According to LDA, monoclinic Li1 Na1 O3 Sn1 (C2) (remark: doubtful: the cell and its end members may not have kept one structure) has a mixing enthalpy with respect to C2/c Na$_{2}$SnO$_{3}$ and C2/c Li$_{2}$SnO$_{3}$ of 38.58 meV atom⁻¹.